First-principles data

Within r2SCAN meta-GGA, the Ni-Cu-Sn compound NiCuSn2 in P21/m is found to have a color coordinate L* of 83, a redness (a*) of 0.00, a CIELAB yellow-blue coordinate b* of 2 and a chroma (C*_ab) of 2.